| Formula | Space group | Functional | Result |
|---|---|---|---|
| AgLi₂O₄V | No. 31 | HSEsol | magnetic moment 0.00 μB per atom |
| NaPaNp2O8 | C2 | DFT-r2SCAN | hole mass (at 20° from the normal to the bc plane) 10 m_e; hole mass (along b) 11 m_e; hole mass (at 20° from c) 18 m_e |